Simulation summary

When YIn(BO₃)₂ (R-3) is calculated with r2SCAN meta-GGA, the wavenumber of the most intense infrared band is 1228 cm-1, the I_IR of the strongest band is 5508 km/mol, the total IR intensity is 8666 km/mol and the maximum polar LO phonon wavenumber is 1379 cm-1.
When ScZnAg₂ (P4mm) is calculated with SevenNet-0 (machine-learned potential), the single-crystal elastic constant C44 is 22.71 GPa and the Hill-averaged Poisson ratio is 0.416.
We ran r2SCAN meta-GGA on Li₂MoTe₃ (Pc) and found that its E_compound − E_competing phases is 44 meV/atom.
We ran HSE06 with spin–orbit coupling on p-type transport in Ba₂Ag₂TeSF₂ (P4mm) and found that its maximum power factor divided by relaxation time at 600 K with a Seebeck coefficient magnitude of at least 100 μV/K is 13 ×10¹⁰ W/(m K² s).